## ZrMnNi6 [P4/mmm]
DFT (r2SCAN) results
absorption of a small sphere in water (400 to 700 nm): 9.9 μm²/μm³
absorption of a small sphere in water (700 to 1350 nm): 3.3 μm²/μm³

## Ca2Sn3 [Cmce, #64]
DFT (r2SCAN) results
absorption of a small sphere in water (400 to 700 nm): 13 μm²/μm³
absorption of a small sphere in water (700 to 1350 nm): 4.0 μm²/μm³

## ScZr3 [Pmmn]
DFT (r2SCAN) results
absorption of a small sphere in water (400 to 700 nm): 12 μm²/μm³
absorption of a small sphere in water (700 to 1350 nm): 4.3 μm²/μm³

## Zr6NiAs2 [P-62m, #189]
DFT (r2SCAN) results
absorption of a small sphere in water (400 to 700 nm): 15 μm²/μm³
absorption of a small sphere in water (700 to 1350 nm): 4.4 μm²/μm³

## Ti5Fe4Pt [P4/mmm, #123]
DFT (r2SCAN) results
absorption of a small sphere in water (400 to 700 nm): 13 μm²/μm³
absorption of a small sphere in water (700 to 1350 nm): 5.5 μm²/μm³

## La2CuAl7 [P-4m2, #115]
DFT (r2SCAN) results
absorption of a small sphere in water (400 to 700 nm): 12 μm²/μm³
absorption of a small sphere in water (700 to 1350 nm): 3.9 μm²/μm³

## TaNiRhIr [Pmmm, #47]
DFT (r2SCAN) results
absorption of a small sphere in water (400 to 700 nm): 6.6 μm²/μm³
absorption of a small sphere in water (700 to 1350 nm): 2.7 μm²/μm³

## ordered Hf0.5Ti0.5Ir3 [P4/mmm, #123]
DFT (r2SCAN) results
absorption of a small sphere in water (400 to 700 nm): 7.6 μm²/μm³
absorption of a small sphere in water (700 to 1350 nm): 5.1 μm²/μm³

## Cs3PbBi2 [Ibam, #72]
r²SCAN+rVV10 results
absorption of a small sphere in water (400 to 700 nm): 16 μm²/μm³
absorption of a small sphere in water (700 to 1350 nm): 5.3 μm²/μm³

## Mg5InSn3 [P63/mcm]
DFT (r2SCAN) results
absorption of a small sphere in water (400 to 700 nm): 7.8 μm²/μm³
absorption of a small sphere in water (700 to 1350 nm): 2.1 μm²/μm³

## Mg2BiS [R-3m]
DFT (r2SCAN) results
absorption of a small sphere in water (400 to 700 nm): 26 μm²/μm³
absorption of a small sphere in water (700 to 1350 nm): 8.6 μm²/μm³

## TiFeNi6 [P4/mmm, #123]
DFT (r2SCAN) results
absorption of a small sphere in water (400 to 700 nm): 8.8 μm²/μm³
absorption of a small sphere in water (700 to 1350 nm): 2.5 μm²/μm³

## RhPd2Sn4 [R-3m, #166]
DFT (r2SCAN) results
absorption of a small sphere in water (400 to 700 nm): 14 μm²/μm³
absorption of a small sphere in water (700 to 1350 nm): 5.8 μm²/μm³

## CrNi9Zn2 [P4/mmm, #123]
DFT (r2SCAN) results
absorption of a small sphere in water (400 to 700 nm): 13 μm²/μm³
absorption of a small sphere in water (700 to 1350 nm): 2.7 μm²/μm³

## Y2CuIn [Fm-3m, #225]
DFT (r2SCAN) results
absorption of a small sphere in water (400 to 700 nm): 17 μm²/μm³
absorption of a small sphere in water (700 to 1350 nm): 6.5 μm²/μm³

## Sr3GaAlSn2 [Imm2, #44]
DFT (r2SCAN) results
absorption of a small sphere in water (400 to 700 nm): 12 μm²/μm³
absorption of a small sphere in water (700 to 1350 nm): 3.8 μm²/μm³